According to r²SCAN, CdMnTe2 [Pmm2] (remark: not the ground state) has a volume of the unit cell of 403.9 Å³, a number of atoms in the cell of 12 and a volume per atom of 33.66 Å³. According to r²SCAN, Cs2ScTaTe6 [Fm-3m] has a volume of the conventional unit cell of 1436 Å³ and a number of formula units Z of 4. At the optB88-vdW level, ScB2As3 [P-6m2] shows a volume of the conventional unit cell (12 atoms) of 210.6 Å³. At the mBEEF level, NiAu2Zn [Fm-3m] shows a unit cell volume of 230.2 Å³ and a number of atoms in the cell of 16. At the r²SCAN level, SrZr2VN5 [Imm2] shows a unit cell volume of 220.5 Å³ and a number of formula units Z of 2. At the r²SCAN+rVV10 level, KLaYMnO5 [Imm2] shows a cell volume V (Z = 2) of 256.9 Å³ and a volume per atom of 14.27 Å³. At the r²SCAN level, CoP2 [Pa-3] shows a unit cell volume (Z = 4) of 158.3 Å³ and a volume per atom of 13.19 Å³. According to SevenNet-0 (machine-learned potential), SrCaMg2 [C2/m] has a conventional cell volume (8 atoms) of 272.6 Å³. At the HSE06 level, K2ZrI4Br2 [I4/m] shows a unit-cell volume of 748.6 Å³ and a number of atoms in the cell of 18. At the SevenNet-0 (machine-learned potential) level, Tl2MnCl2Br4 [I4/mmm] shows a volume of the unit cell (18 atoms) of 551.1 Å³. At the r²SCAN+rVV10 level, LaScAs [I4/mmm] shows a unit cell volume (Z = 4) of 298.6 Å³ and a volume per atom of 24.88 Å³. According to PBE, CrMn2AlN [P4/mmm] (remark: doubtful) has a unit-cell volume (10 atoms) of 109.2 Å³.